Crystal, Space group, Case, Method, Result, experimental value
tetragonal ZrTiGa, "P4/nmm, #129", -, r2SCAN meta-GGA, formation energy -0.54 eV per atom, -
3R-MoSeS, R3m, at 300 K, r2SCAN+rVV10, lattice thermal conductivity within one 100 nm grain (a) 28 W/(m K); lattice thermal conductivity within one 100 nm grain (b) 28 W/(m K); lattice thermal conductivity within one 100 nm grain (c) 0.98 W/(m K), -
Ti2Bi5O12, C2/m, -, rVV10, density of states within about 0.4 eV of the Fermi level 0.186 states/eV per atom, -
BaAg4Zn4, I4/m, -, r2SCAN meta-GGA, plasma frequency 4.72 eV; rms Fermi velocity 6.93 ×10⁵ m/s; resistivity times mean free path 17.1 ×10⁻¹⁶ Ω m²; lowest plasma frequency 4.23 eV; highest plasma frequency 5.59 eV; resistivity times mean free path along best axis 13.0 ×10⁻¹⁶ Ω m², -
tetragonal NiAu8, "I4/mmm, #139", -, PET-OMat-S (machine-learned potential), lowest optical phonon at the zone centre (negative if imaginary) 50.89 cm⁻¹, -
orthorhombic YFeCo, "Imma, #74", -, r2SCAN meta-GGA, "electrons per atom (filled shells, Y 4d) 2.4; band centre from the Fermi level (filled shells, Y 4d) -2.22 eV; electrons per atom (filled shells, Fe 3d) 6.7; band centre from the Fermi level (filled shells, Fe 3d) -2.65 eV; electrons per atom (filled shells, Co 3d) 7.8; band centre from the Fermi level (filled shells, Co 3d) -2.26 eV", -
Pd2Si (11-21)/Ag2F (01-11) interface, -, -, r2SCAN+rVV10, work of separation 1.80 J/m²; shortest distance across 1.71 Å; contact potential 0.33 eV, -
ScZn2, Imma, -, r2SCAN meta-GGA, absorption of a small sphere in water (400 to 700 nm) 24 μm²/μm³; absorption of a small sphere in water (700 to 1350 nm) 6.1 μm²/μm³, -
beta-Ca(BH4)2, "P42/m, #84", -, r2SCAN meta-GGA, shear modulus 11.4 GPa; Young's modulus 28.7 GPa; Poisson ratio 0.26; density 1.19 g/cm³; hydrostatic bulk modulus 19.1 GPa; universal anisotropy index 1.1, Ca(BH4)2 (phase not stated): density = 1.069 g/cm³
tetragonal Sr2LaCu3O6, "P4/mmm, #123", -, r2SCAN meta-GGA, elastic constant (C11) 223 GPa; elastic constant (C12) 91.7 GPa; elastic constant (C13) 54.9 GPa; elastic constant (C33) 193 GPa; elastic constant (C44) 21.0 GPa; elastic constant (C66) 70.6 GPa, -
AgCrTiS4, I212121, -, r2SCAN shifted to the HSE06 gap, theoretical onset above band gap 0.14 eV; onset of direct absorption at 10 per μm 1.40 eV; direct absorption at 589 nm 26 per μm; efficiency of an ideal solar cell 0.5 μm thick by direct absorption 20.9 %, -
orthorhombic La2CuAg3, "Pmm2, #25", -, r2SCAN meta-GGA, shear modulus 15.3 GPa; Young's modulus 42.5 GPa; Poisson ratio 0.39; density 7.71 g/cm³; hydrostatic bulk modulus 57.4 GPa; universal anisotropy index 0.69, -